DFT results

r²SCAN+rVV10 gives C₂₂H₁₈Cr₂HgO₁₀ in P1̄ a volume of 10 Å³ per atom.

GGA-PBEsol gives TlZr₅ in P6̄2m a density of states within about 0.2 eV of the Fermi level of 0.874 states/eV per atom and an energy relative to the Cmmm structure of 52.23 meV/atom.

r²SCAN gives CsNi(SCN)3 in P21/c a bulk modulus of 16 GPa.

r²SCAN predicts that Ba₂Ge₅Zn₃ in P4̄m2 has a volume of 22 Å³ per atom.

r²SCAN+U predicts that CuGdKO₃ in C2/m has a density of 5.92 g/cm³ and an energy above competing phases of -16 meV/atom.

r²SCAN predicts that Au₃CaPd in Cmcm has a states at the Fermi level per eV per atom of its element (Ca 3d) of 0.19, a states at the Fermi level per eV per atom of its element (Pd 4d) of 0.35 and a states at the Fermi level per eV per atom of its element (Au 5d) of 0.082.

GGA-PBEsol predicts that AlMo₂Ti₃ in P4/mmm (at 8 GPa) has a density of states within about 0.2 eV of the Fermi level of 0.997 states/eV per atom.

r²SCAN gives dicalcium cuprate (Ca₂CuO₃) in Immm (at 5 GPa) a density of states within about 0.2 eV of the Fermi level of 0.113 states/eV per atom.

r²SCAN+rVV10 gives HgCdTe₂(100) [zincblende (110)] on top of lanthanum gallate (100) a work of separation of 0.616 J/m², a shortest distance across of 2.22 Å and an interface dipole of 0.0638 eV.

r²SCAN predicts that As₁₅BiZr₁₆ in Im3̄m has a net moment of 0.0 μB per atom.

r²SCAN+rVV10 gives zinc-blende MnSe in F-43m a net moment of 0.0 μB per atom.

r²SCAN predicts that Ge₇Si in P4̄m2 (at 4.5 GPa) has a change in volume of -5.170 %.